Calculated properties

CaMnSi (space group P4/nmm, tetragonal) by MACE-MPA-0 (machine-learned potential) → unit cell volume (Z = 2) 119.7 Å³
Cd4Zn2SSe5 (space group P3m1, trigonal) by Stillinger-Weber (force field) → unit-cell volume 305.6 Å³, number of atoms in the cell 12
NaAsSeTe (space group P3m1) by PET-OMAD-S+D3(BJ) (machine-learned potential) → cell volume V (Z = 1) 126.4 Å³
Cu4ScO8 (space group I-4, tetragonal) by r2SCAN → unit cell volume (26 atoms) 283.1 Å³
Cs2Co2Ga2O7 (space group C2/m) by PBE+U → unit cell volume 609.7 Å³, number of atoms in the cell 26, volume per atom 23.45 Å³
MnSn (space group P4/mmm, tetragonal) by r2SCAN → unit cell volume (2 atoms) 39.76 Å³, volume per atom 19.88 Å³
NiTi (space group P2_1/m, monoclinic) by PET-OMat-S (machine-learned potential) → unit cell volume (4 atoms) 54.92 Å³
Al7As3Sb4 (space group R3m) by SevenNet-l3i5 (machine-learned potential) → unit cell volume (hexagonal axes) 1149 Å³, number of formula units Z 3